First-principles data

Ga6Pr (P4/nbm) | r2SCAN meta-GGA | imaginary part of the interband dielectric function at 0.5 eV: 31 | imaginary part of the interband dielectric function at 0.75 eV: 37 | imaginary part of the interband dielectric function at 1 eV: 40 | imaginary part of the interband dielectric function at 1.25 eV: 46 | imaginary part of the interband dielectric function at 1.5 eV: 41 | imaginary part of the interband dielectric function at 2 eV: 36
SrPdGaGe2 (I-4m2) | r2SCAN meta-GGA | N(E_F): 0.27 per eV per atom